First-principles data

amorphous HfO2, interstitial Al, mean over sites, Fermi level at the valence band's top, against fcc Al
functional: r2SCAN meta-GGA
remark: the same calculation in HSE06 failed its lab check; a learned potential made the glass
formation energy of the +3 charge state: -8.56 eV
formation energy of the +2 charge state: -4.91 eV
formation energy of the +1 charge state: -1.53 eV

a-O-Sc (40 at.% Sc, balance O), native O interstitial, site average at EF = Ev, μ from the O₂ molecule
functional: HSE06 hybrid DFT
remark: this method failed its lab check; a learned potential made the glass
formation energy of the +1 charge state: -0.36 eV
formation energy of the 0 charge state: 0.53 eV
formation energy of the -1 charge state: 2.90 eV
formation energy of the -2 charge state: 4.32 eV